Simulation summary

WC run on cubic Cr3Sn (Pm-3n) finished: volume of the unit cell (Z = 2) = 106.5 Å³